Calculations on the (11-20) surface of TaW3C4 (space group P-6m2) with r2SCAN meta-GGA yield a surface energy σ of 3.57 J m⁻².
Calculations on C₁₀H₁₂N₂O₈S₂ (space group #2) with r2SCAN+rVV10 yield a S quadrupolar coupling constant CQ (absolute value) of 12.6 MHz and a maximum sulfur nuclear quadrupole resonance (NQR) frequency of 6.36 MHz.
Calculations on NbZn (space group P4/mmm) with HSE06 hybrid DFT yield a formation energy from the elements of -0.09 eV/atom.
With r2SCAN meta-GGA, we obtain for BaSrGe (barium strontium germanide) (space group #129) an elastic shear modulus of 12.6 GPa, a Young's modulus of 32.5 GPa, a Poisson's ratio σ of 0.29, a crystallographic density Dx of 4.37 g/cm^3, a bulk modulus B of 25.4 GPa and an elastic anisotropy (universal index) of 1.2.
With r2SCAN+rVV10, we obtain for K₃SiS₃ (space group #12) a second-order elastic constant C11 of 54.1 GPa, a second-order elastic constant C12 of 13.2 GPa, a second-order elastic constant C13 of 18.3 GPa, a second-order elastic constant C22 of 42.6 GPa, a second-order elastic constant C23 of 17.2 GPa and a second-order elastic constant C33 of 47.8 GPa.
With r2SCAN+rVV10, we obtain for K₂(NO₃)(N₃) (space group #38) a formation energy from the elements of -0.65 eV/atom.
With r2SCAN meta-GGA, we obtain for CoNi₃Zn intermetallic (space group #11) an average Bader charge of Co of 0.13 e, an average Bader charge of Ni of -0.13 e and an average Bader charge of Zn of 0.26 e.
Calculations on Y₂Nb₄Ga₃C₃ (yttrium niobium gallium carbide) (space group #15) with r2SCAN meta-GGA yield a first-neighbor distance r(Nb–C) of 2.16 Å, a first-neighbor distance r(Y–C) of 2.49 Å and a nearest-neighbour Ga–Ga distance of 2.81 Å.
Calculations on Pd₆Cu₅Sb (palladium copper antimonide) (space group #65) with r2SCAN meta-GGA yield a L* value of 82, a colour parameter a* of -1, a CIELAB b* of 4 and a colour coordinate C* (CIELAB) of 4.
With r2SCAN shifted to the HSE06 gap, we obtain for Cd₂BeO₃ (cadmium beryllium oxide) (space group #36) a calculated offset of the absorption onset above the band gap of 0.29 eV, a photon energy hν at the 10 per micron onset of direct absorption of 3.21 eV, an absorption coefficient at 589 nm from direct transitions of 0.00 per μm and an ideal solar cell efficiency η (thickness L = 0.5 μm, direct absorption) of 11.8 %.
With r2SCAN+rVV10, we obtain for Y₆Sn₂SbTe₃ (space group #12) an interband imaginary permittivity ε″ at 3 eV of 9.1 and an interband imaginary permittivity ε″ at 5 eV of 8.9.
Calculations on Li5Ga6 (space group Cmmm) with r2SCAN meta-GGA yield a mean atomic volume of 16.2 A^3/atom.
Calculations on Fe on In's site in amorphous InGaZnO4 (mean over sites) with HSE06 hybrid DFT (remark: this method failed its lab check; a learned potential made the glass) yield a charge-state transition level (+/0) referenced to the VBM of 0.73 eV and a charge-state transition level (+/0) under the CBM of 1.96 eV.
Calculations on TiP₂Se₆ (space group #43) with r2SCAN+rVV10 yield a second-order elastic constant C44 of 10.6 GPa, a second-order elastic constant C55 of 0.8 GPa and a second-order elastic constant C66 of 11.3 GPa.
With r2SCAN+rVV10, we obtain for BaCoPuSe3 (space group Cmcm) a mean Ba Bader volume of 26.9 Å^3, a mean Co Bader volume of 14.8 Å^3, a mean Pu Bader volume of 20.7 Å^3 and a mean Se Bader volume of 31.8 Å^3.
Calculations on Sc₅Zr₄N₁₀ (scandium zirconium nitride) (space group #12) with r2SCAN meta-GGA yield a Drude plasma frequency of 2.73 eV, an rms Fermi velocity ⟨v_F²⟩^(1/2) of 5.47 ×10⁵ m/s, a λ × ρ0 of 37.0 ×10⁻¹⁶ Ω m², a lowest free-carrier plasma energy of 2.30 eV, a ħω_p (max) of 3.19 eV and a product of resistivity and electron mean free path along the most favourable axis of 28.7 ×10⁻¹⁶ Ω m².